Task: estimate the r2SCAN with HSE06 band edges result for a substitutional Si impurity at the Al site in ScAlN2 [Pmc2_1, No. 26] (at the chemical potential limit most favorable to the defect).
Answer: formation energy for EF in the middle of the band gap -0.76 eV

Q: What does r2SCAN+rVV10 with HSE06 band edges give for Bi vacancy in Bi6TeO12 [R-3] (in the growth that favours it most)?
A: The formation energy for EF in the middle of the band gap is 2.15 eV.

Task: estimate the r2SCAN with HSE06 band edges result for a K vacancy defect in KBOF2 [P2_1/c, No. 14] (Wyckoff site 4e at 0.1, 0.09, 0.43, growth conditions giving the lowest defect formation energy) (remark: further charges may be stable).
Answer: formation energy for EF in the middle of the band gap -0.15 eV

Task: estimate the r2SCAN+rVV10 with HSE06 band edges result for H at an interstitial site in CdI2-type SnSe2 (at the chemical potential limit most favorable to the defect).
Answer: formation energy for EF in the middle of the band gap 0.82 eV